First-principles data

Q: What does r²SCAN+U give for the (100) surface plane of tantalum molybdenum oxide (TaMoO4) (I41md, tetragonal) (outermost layer O, subsurface TaMoO2)?
A: The computed surface gap is 0.62 eV.

Task: estimate the r2SCAN meta-GGA result for the (100) surface plane of barium vanadium oxide (Ba3V4O13) (C2/c, monoclinic) (outermost layer Ba, subsurface 2 O).
Answer: computed surface gap 3.38 eV

Q: What does r2SCAN meta-GGA give for the (100) surface plane of bismuth niobium oxide (BiNbO4) (C2/c, monoclinic) (outermost layer a half layer of Bi, subsurface O)?
A: The computed surface gap is 2.53 eV.

Task: estimate the r²SCAN+U result for the (001) surface plane of strontium manganese oxide (Sr3Mn2O7) (I4/mmm, tetragonal) (outermost layer O, subsurface Sr).
Answer: computed surface gap 1.06 eV